{"formula": "InAl3P4", "sg": "R3m", "xc": "GGA-PBEsol", "conduction-band effective mass [m₀]": 0.33}
{"formula": "B1 strontium monoxide", "case": "under biaxial strain of -3% in the (001) plane, other dimensions fixed", "measured": "unstrained SrO (NaCl type, Fm-3m): smallest direct gap 5.79 eV (single crystal, 2 K, direct gap at X point)", "xc": "HSE06@PBE", "computed minimum direct energy gap [eV]": 4.906}
{"formula": "tetragonal thorium oxide sulfide", "sg": "P4/nmm", "xc": "r2SCAN+rVV10", "remark": "without LO-TO splitting", "ω_max(Γ) [cm⁻¹]": 489}
{"formula": "Lu4AlNbO10", "sg": "Cc", "case": "neutral O vacancy (site 5 of 10), 32-atom cell", "xc": "GGA-PBE", "maximum change in position of a host atom [Å]": 0.931}
{"formula": "TiMo2SnS8", "sg": "C2/m", "xc": "GGA-PBE", "computed band-gap energy [eV]": 0.00}
{"formula": "orthorhombic Tl₂Cu₂HfSe₄ (thallium copper hafnium selenide)", "sg": "C222", "xc": "r2SCAN+rVV10", "density [g cm⁻³]": 7.68, "decomposition energy ΔE_d (compound minus competing phases) [meV atom⁻¹]": 50, "cohesive energy [eV per atom]": 4.10}
{"formula": "orthorhombic ZnAg₂TeI₂", "sg": "Pmn2₁", "xc": "r2SCAN+rVV10", "V/N [Å3/atom]": 32.0}
{"formula": "hexagonal Na3Sb", "sg": "P63/mmc", "case": "-1% biaxial strain in the (0001) plane", "xc": "PET-OMat-S (machine-learned potential)", "strain energy E_s [meV atom⁻¹]": 0.954, "mean in-plane stress σ_∥ (positive = tensile) [GPa]": -0.521}
{"formula": "tetragonal Ga₂AlP₂As", "sg": "I4̄m2", "xc": "PBE+D3(BJ)", "computed band-gap energy [eV]": 1.50}
{"formula": "tetragonal tantalum tetratelluride", "sg": "P4/mcc", "xc": "GGA-PBEsol", "wavenumber of the lowest-lying optical phonon at the Brillouin zone centre (negative if imaginary) [cm⁻¹]": 53.19}
{"formula": "TiOCl", "sg": "Pmmn", "case": "double counting: following, kelvin: 600", "measured": "TiOCl (Pmmn): band gap 1.8 eV", "xc": "PBEsol+DMFT at 600 K, paramagnetic", "paramagnetic DFT+DMFT gap [eV]": 0.7, "largest screened local moment along one axis from paramagnetic DMFT [μB]": 1.0, "max. local √⟨m_z²⟩ (DMFT) [μB]": 1.35}
{"formula": "trigonal In₂AlSb₃ (indium aluminum antimonide)", "sg": "P3m1", "case": "(112̄0) surface, 4.5 Å thick", "xc": "MACE-MPA-0 (machine-learned potential)", "surface formation energy [J/m^2]": 0.36}
{"formula": "tetragonal AgBaSeF", "sg": "P4/nmm", "xc": "the Bethe-Salpeter equation (on r2SCAN's bands)", "energy offset ΔE of the lowest optically bright exciton from the lowest singlet state [meV]": 0.000, "splitting between the lowest singlet and the first non-dark singlet [meV]": 0.000}
{"formula": "cubic Ti₆OsPt intermetallic", "sg": "Pm3̄", "xc": "GGA-PBE", "formation energy from the elements [eV per atom]": -0.48}
{"formula": "rhombohedral SnGeO₃", "sg": "R3̄", "xc": "r²SCAN", "computed band-gap energy [eV]": 2.77}
{"formula": "hexagonal LiBaAs (lithium barium arsenide)", "sg": "P6̄m2", "case": "pressure: 0.5 GPa", "xc": "LDA", "V/N [Å3/atom]": 25.3}
{"formula": "Cs3Tl2Cl5", "sg": "P4/mmm", "xc": "r2SCAN+rVV10", "density [g cm⁻³]": 5.24, "decomposition energy ΔE_d (compound minus competing phases) [meV atom⁻¹]": 14, "cohesive energy [eV per atom]": 3.24}
{"formula": "cubic HfFe₄Sb (hafnium iron antimonide)", "sg": "F4̄3m", "xc": "r²SCAN", "density [g cm⁻³]": 9.97, "decomposition energy ΔE_d (compound minus competing phases) [meV atom⁻¹]": 85, "cohesive energy [eV per atom]": 4.72, "density of states at the Fermi level [per eV per atom]": 0.21}
{"formula": "hexagonal KBaHg₃P₃ (potassium barium mercury phosphide)", "sg": "P6̄c2", "xc": "the learned potential PET-MAD, at its own relaxed structure and not DFT's", "volume after relaxation with a machine learning potential [Å3/atom]": 30.00, "E_f (MLIP energies, MLIP-relaxed geometries) [eV per atom]": -0.460, "machine-learned force field energy above the hull of competing phases at MLFF-optimised geometries [meV atom⁻¹]": 107}
{"formula": "tetragonal lithium metagallate", "sg": "I4̄2d", "xc": "HSE06", "net magnetic moment μ [μ_B/atom]": 0.00}
{"formula": "hexagonal SrAu₃Zn₂ intermetallic", "sg": "P6/mmm", "xc": "r²SCAN", "density [g cm⁻³]": 11.16, "decomposition energy ΔE_d (compound minus competing phases) [meV atom⁻¹]": 54, "cohesive energy [eV per atom]": 2.98, "density of states at the Fermi level [per eV per atom]": 0.32}
{"formula": "monoclinic Cs₂KCu₃F₁₂ (cesium potassium copper fluoride)", "sg": "C2/m", "xc": "r²SCAN", "V/N [Å3/atom]": 15.7}
{"formula": "tetragonal SrAl₄ intermetallic", "sg": "I4/mmm", "case": "at the lattice parameters of SrGa₄", "xc": "WC", "computed band-gap energy [eV]": 0.00}
{"formula": "orthorhombic NaAuTe (sodium gold telluride)", "sg": "Cmcm", "xc": "r²SCAN", "remark": "without LO-TO splitting", "ω_max(Γ) [cm⁻¹]": 186}